Computed values

Within HSE06 with spin–orbit coupling, electrons in La2Si2O7 (C2/m) is found to have a maximum PF/τ at 300 K of 6.2 ×10¹⁰ W/(m K² s), a maximum PF/τ at 600 K of 20 ×10¹⁰ W/(m K² s) and a maximum PF/τ at 900 K of 37 ×10¹⁰ W/(m K² s).

Holes in La3YSc4O12 (Pm) was studied in HSE06 with spin–orbit coupling, where its maximum PF/τ at 300 K equals 13 ×10¹⁰ W/(m K² s), its maximum PF/τ at 600 K equals 20 ×10¹⁰ W/(m K² s) and its maximum PF/τ at 900 K equals 20 ×10¹⁰ W/(m K² s).

Within r²SCAN with spin–orbit coupling, electrons in BaGeF6 (R-3m) is found to have a maximum PF/τ at 300 K of 3.2 ×10¹⁰ W/(m K² s), a maximum PF/τ at 600 K of 8.7 ×10¹⁰ W/(m K² s) and a maximum PF/τ at 900 K of 15 ×10¹⁰ W/(m K² s).

Conduction electrons in 6H-zinc selenide (P63mc) was studied in r²SCAN with spin–orbit coupling, where its maximum PF/τ at 300 K equals 1.4 ×10¹⁰ W/(m K² s), its maximum PF/τ at 600 K equals 3.9 ×10¹⁰ W/(m K² s) and its maximum PF/τ at 900 K equals 7.4 ×10¹⁰ W/(m K² s).